Computed values

crystal; symmetry; system; method; remark; result
orthorhombic ZrSe5; Cmcm; positive charge carriers (holes); r2SCAN + SOC; The undoped crystal's own electrons and holes change the coefficient by 10 μV/K or more up to 10¹⁸ per cm³ at 300 K, up to 10¹⁹ at 600 K and up to 10²⁰ at 900 K, and the second set's often at heavier doping and lower temperature too. Those values, of which some even have their sign reversed, hang on the gap, and on giving electrons and holes the same relaxation time. r2SCAN usually makes a gap too narrow. HSE06 gives these bands a gap of 0.19 eV; "Seebeck coefficient S at T = 600 K and doping concentration 1e+18 cm⁻³ -16 uV/K; Seebeck coefficient S at T = 600 K and doping concentration 1e+19 cm⁻³ 90 uV/K; Seebeck coefficient S at T = 600 K and doping concentration 1e+20 cm⁻³ 96 uV/K; Seebeck coefficient S at T = 600 K and doping concentration 1e+21 cm⁻³ 49 uV/K"
CsPO2F2; Pnma; electrons; HSE06 + SOC; -; "Seebeck coefficient S at T = 600 K and doping concentration 1e+18 cm⁻³ -496 uV/K; Seebeck coefficient S at T = 600 K and doping concentration 1e+19 cm⁻³ -300 uV/K; Seebeck coefficient S at T = 600 K and doping concentration 1e+20 cm⁻³ -126 uV/K"
PtAs2; Pa-3; electrons; r2SCAN + SOC; The undoped crystal's own electrons and holes change the coefficient by 10 μV/K or more up to 10¹⁸ per cm³ at 600 K and up to 10¹⁹ at 900 K, and the second set's often at heavier doping and lower temperature too. Those values hang on the gap, and on giving electrons and holes the same relaxation time. r2SCAN usually makes a gap too narrow. HSE06 gives these bands a gap of 0.64 eV; "Seebeck coefficient S at T = 600 K and doping concentration 1e+18 cm⁻³ -178 uV/K; Seebeck coefficient S at T = 600 K and doping concentration 1e+19 cm⁻³ -265 uV/K; Seebeck coefficient S at T = 600 K and doping concentration 1e+20 cm⁻³ -125 uV/K; Seebeck coefficient S at T = 600 K and doping concentration 1e+21 cm⁻³ -73 uV/K"
hexagonal GaSr3N3; P63/m; positive charge carriers (holes); r2SCAN + SOC; The undoped crystal's own electrons and holes change the coefficient by 10 μV/K or more up to 10¹⁹ per cm³ at 900 K, and the second set's often at heavier doping and lower temperature too. Those values, of which some even have their sign reversed, hang on the gap, and on giving electrons and holes the same relaxation time. r2SCAN usually makes a gap too narrow. HSE06 gives these bands a gap of 1.43 eV; "Seebeck coefficient S at T = 600 K and doping concentration 1e+18 cm⁻³ 776 uV/K; Seebeck coefficient S at T = 600 K and doping concentration 1e+19 cm⁻³ 583 uV/K; Seebeck coefficient S at T = 600 K and doping concentration 1e+20 cm⁻³ 385 uV/K; Seebeck coefficient S at T = 600 K and doping concentration 1e+21 cm⁻³ 192 uV/K"
SrSnF4; P4/nmm; holes; HSE06 + SOC; -; "Seebeck coefficient S at T = 600 K and doping concentration 1e+18 cm⁻³ 795 uV/K; Seebeck coefficient S at T = 600 K and doping concentration 1e+19 cm⁻³ 597 uV/K; Seebeck coefficient S at T = 600 K and doping concentration 1e+20 cm⁻³ 399 uV/K; Seebeck coefficient S at T = 600 K and doping concentration 1e+21 cm⁻³ 200 uV/K"
orthorhombic AgCsCl2; Cmcm; electron transport; r2SCAN + SOC; -; "Seebeck coefficient S at T = 600 K and doping concentration 1e+18 cm⁻³ -471 uV/K; Seebeck coefficient S at T = 600 K and doping concentration 1e+19 cm⁻³ -276 uV/K; Seebeck coefficient S at T = 600 K and doping concentration 1e+20 cm⁻³ -108 uV/K"
2H-CuGaO2; P63/mmc; electrons; HSE06 + SOC; -; "Seebeck coefficient S at T = 600 K and doping concentration 1e+18 cm⁻³ -485 uV/K; Seebeck coefficient S at T = 600 K and doping concentration 1e+19 cm⁻³ -290 uV/K; Seebeck coefficient S at T = 600 K and doping concentration 1e+20 cm⁻³ -121 uV/K"
monoclinic Ba5B4O10F2; C2/c; electron transport; r2SCAN + SOC; -; "Seebeck coefficient S at T = 600 K and doping concentration 1e+18 cm⁻³ -632 uV/K; Seebeck coefficient S at T = 600 K and doping concentration 1e+19 cm⁻³ -435 uV/K; Seebeck coefficient S at T = 600 K and doping concentration 1e+20 cm⁻³ -243 uV/K; Seebeck coefficient S at T = 600 K and doping concentration 1e+21 cm⁻³ -59 uV/K"
tetragonal Sr2OTe; P4/nmm; electron transport; r2SCAN + SOC; -; "Seebeck coefficient S at T = 600 K and doping concentration 1e+18 cm⁻³ -476 uV/K; Seebeck coefficient S at T = 600 K and doping concentration 1e+19 cm⁻³ -282 uV/K; Seebeck coefficient S at T = 600 K and doping concentration 1e+20 cm⁻³ -113 uV/K"
Al2MgO4 spinel; -; electron transport; HSE06 + SOC; -; "Seebeck coefficient S at T = 600 K and doping concentration 1e+18 cm⁻³ -462 uV/K; Seebeck coefficient S at T = 600 K and doping concentration 1e+19 cm⁻³ -267 uV/K; Seebeck coefficient S at T = 600 K and doping concentration 1e+20 cm⁻³ -102 uV/K"
trigonal Au7P10I; P-31m; positive charge carriers (holes); r2SCAN + SOC; The undoped crystal's own electrons and holes change the coefficient by 10 μV/K or more up to 10¹⁸ per cm³ at 600 K and up to 10¹⁹ at 900 K, and the second set's often at heavier doping and lower temperature too. Those values, of which some even have their sign reversed, hang on the gap, and on giving electrons and holes the same relaxation time. r2SCAN usually makes a gap too narrow. HSE06 gives these bands a gap of 0.83 eV; "Seebeck coefficient S at T = 600 K and doping concentration 1e+18 cm⁻³ 410 uV/K; Seebeck coefficient S at T = 600 K and doping concentration 1e+19 cm⁻³ 476 uV/K; Seebeck coefficient S at T = 600 K and doping concentration 1e+20 cm⁻³ 282 uV/K; Seebeck coefficient S at T = 600 K and doping concentration 1e+21 cm⁻³ 86 uV/K"
orthorhombic LiNa3P2O7; C2221; electron transport; r2SCAN + SOC; -; "Seebeck coefficient S at T = 600 K and doping concentration 1e+18 cm⁻³ -498 uV/K; Seebeck coefficient S at T = 600 K and doping concentration 1e+19 cm⁻³ -302 uV/K; Seebeck coefficient S at T = 600 K and doping concentration 1e+20 cm⁻³ -128 uV/K"